Calculated properties

Calculations on ErFe3BC2 [P63/mmc] with DFT-PBE yield a conventional cell volume of 153.4 Å³, a number of atoms in the cell of 14 and a volume per atom of 10.96 Å³.

Calculations on SrMgF4 [P21, #4] with optB88-vdW yield a conventional cell volume of 964.8 Å³ and a number of atoms in the cell of 72.